Sr2AuNi2 (space group Immm)
functional: PET-OMat-S (machine-learned potential)
volume of the conventional unit cell (10 atoms): 220.6 Å³
volume per atom: 22.06 Å³

CdS (space group P63mc)
functional: Stillinger-Weber (force field)
unit cell volume (Z = 8): 397.3 Å³
volume per atom: 24.83 Å³

Sr4Sb2Se (space group I4/mmm)
functional: SCAN
cell volume: 546.3 Å³
number of atoms in the cell: 14

In4NSbPAs (space group Cm)
functional: GGA-PBEsol
unit cell volume: 399.8 Å³
number of formula units Z: 2

Al8PAs3Sb4 (space group R3m)
functional: PET-MAD-S 1.6 (machine-learned potential)
unit cell volume (hexagonal axes): 1238 Å³
number of atoms in the cell: 48
volume per atom: 25.79 Å³

Hf2TiCN2 (space group I4/mmm)
functional: GGA-PBEsol
cell volume V (Z = 2): 132.5 Å³
volume per atom: 11.04 Å³

P (space group Amm2)
functional: r2SCAN+D3(BJ)
cell volume V: 252.8 Å³
number of atoms in the cell: 12
volume per atom: 21.07 Å³

Fe14CoNi (space group I4/mmm)
functional: GGA-PBEsol
unit cell volume: 351.5 Å³
number of atoms in the cell: 32

PbCdSSe (space group R3m)
functional: GGA-PBE
cell volume (hexagonal axes, Z = 3): 302.3 Å³

zinc-blende thallium antimonide
functional: r2SCAN+rVV10
volume of the unit cell: 295.0 Å³
number of formula units Z: 4

Ta4CN (space group P-3m1)
functional: r2SCAN+SOC
cell volume (Z = 1): 81.31 Å³

CsRbBr2 (space group P4/mmm)
functional: GGA-PBEsol
unit-cell volume: 144.4 Å³
number of formula units Z: 1

Ca5CePd6 (space group Cmmm)
functional: r²SCAN
cell volume V (24 atoms): 525.6 Å³

Tl3Sb3O11 (space group R-3)
functional: r²SCAN
unit-cell volume (hexagonal axes, 204 atoms): 2670 Å³

SrPd2In2 (space group P4/nmm)
functional: GGA-PBEsol
cell volume: 229.6 Å³
number of atoms in the cell: 10
volume per atom: 22.96 Å³

RbAgO (space group I4/mmm)
functional: GGA-PBE
unit cell volume (Z = 8): 618.2 Å³

EuPdGe2 (space group Immm)
functional: PBE+U
cell volume: 682.2 Å³
number of atoms in the cell: 32

ilmenite LN
functional: HSE06
volume of the conventional unit cell (hexagonal axes): 333.5 Å³
number of formula units Z: 6

Hf5RuRh4 (space group P4/mmm)
functional: GGA-PBEsol
cell volume V: 168.0 Å³
number of formula units Z: 1
volume per atom: 16.80 Å³

CaGe2 (space group I4/mmm)
functional: MACE-MPA-0 (machine-learned potential)
unit-cell volume: 134.1 Å³
number of formula units Z: 2
volume per atom: 22.36 Å³

HfTaNb4 (space group P-3m1)
functional: r²SCAN
unit-cell volume: 111.8 Å³
number of formula units Z: 1
volume per atom: 18.64 Å³

Cs4P2S5 (space group Cm)
functional: PET-OMat-S (machine-learned potential)
unit cell volume (22 atoms): 844.2 Å³
volume per atom: 38.37 Å³

Cd2ZnTe2Se (space group Cmc21)
functional: r2SCAN+rVV10
unit cell volume (24 atoms): 721.9 Å³
volume per atom: 30.08 Å³

Hf2Al (space group P63/mmc)
functional: LDA
unit cell volume: 112.6 Å³
number of atoms in the cell: 6